Simulation summary

r2SCAN+rVV10 run on Nb2TaTe4Se2 in P3m1 finished: states at the Fermi level = 0.36 per eV per atom
r2SCAN+rVV10 run on In6I5Cl in C2/m finished: energy of formation = -0.54 eV/atom
r2SCAN run on ZnPd5La2 in I4mm finished: electrons per atom (filled shells, Zn 3d) = 10, band centre from the Fermi level (filled shells, Zn 3d) = -7.46 eV
OFR2 run on Re2MnO8 in P-3m1, under biaxial strain of +0.5% in the (0001) plane (remark: not the ground state) finished: largest spin moment on one atom = 4.401 μB
HISS run on SiS2 in Pna21, +1.5% biaxial strain in the (001) plane, other dimensions held finished: lowest optical phonon at the zone centre (negative if imaginary) = 92.56 cm⁻¹
PBEsol run on AlGa2N2As in Pm, neutral Vac_N defect (site 1 of 4), 24-atom host supercell finished: density of states within about 0.4 eV of the Fermi level = 0.167 states/eV per atom
r2SCAN+rVV10 shifted to the HSE06 gap run on Na2GeAs2 in Ibam finished: refractive index at long wavelengths = 2.85, electronic permittivity = 8.11, refractive index at 589 nm = 3.47, birefringence at long wavelengths = 0.405, birefringence at 589 nm = 0.520, onset of direct absorption at 1 per μm = 1.71 eV
HISS run on Sn3PdPt2La2Ca in Amm2 finished: density of states within about 0.2 eV of the Fermi level = 0.304 states/eV per atom
r2SCAN run on ZnGdRbO3 in Cmcm (remark: without LO-TO splitting) finished: top optical phonon = 554 cm-1
r2SCAN run on Zn2Pt3Fe in P4/mmm finished: computed band gap with spin-orbit coupling = 0.00 eV
r2SCAN run on AuPtW in P4/nmm finished: energy of formation = -0.12 eV/atom
HSE06 run on monoclinic HfO2 in P21/c, Sn_Hf-Sr_Hf pair (remark: some electrons of Sn_Hf–Sr_Hf(-4) may be the host's own) finished: binding energy (positive if they attract) (Sn_Hf(-2) + Sr_Hf(-2) → Sn_Hf–Sr_Hf(-4)) = -0.61 eV